Computed values

We ran r2SCAN meta-GGA on Cr$_{2}$SrP$_{2}$ [I4/mmm] and found that its interband imaginary permittivity ε″ at 0.5 eV is 24, its interband imaginary permittivity ε″ at 0.75 eV is 20, its interband imaginary permittivity ε″ at 1 eV is 16, its interband imaginary permittivity ε″ at 1.25 eV is 11, its interband imaginary permittivity ε″ at 1.5 eV is 9.5 and its interband imaginary permittivity ε″ at 2 eV is 8.3.

We ran r2SCAN meta-GGA on ordered CaIn$_{0.75}$Ga$_{0.25}$ [P4/mmm] and found that its interband imaginary permittivity ε″ at 0.5 eV is 9.6, its interband imaginary permittivity ε″ at 0.75 eV is 9.7, its interband imaginary permittivity ε″ at 1 eV is 12, its interband imaginary permittivity ε″ at 1.25 eV is 17, its interband imaginary permittivity ε″ at 1.5 eV is 20 and its interband imaginary permittivity ε″ at 2 eV is 10.